Formula & Symmetry & System & Theory & Cleavage energy Ecl [J m⁻²] \\
\hline
tetragonal GeS2 & P42/nmc, #137 & free-standing 2D crystal, 1 ML & r2SCAN+D3(BJ) & 0.29 \\
α-AgF2 & Pbca, #61 & free-standing 2D crystal, 1 ML & r2SCAN+D3(BJ) & 0.69 \\
orthorhombic Sb2Te3 & Pnma, #62 & free-standing 2D crystal, N = 2 layers & PBE+D4 & 0.54 \\
WMoS2Se2 & Pm & sheet, 2 layers & r2SCAN+D3(BJ) & 0.50 \\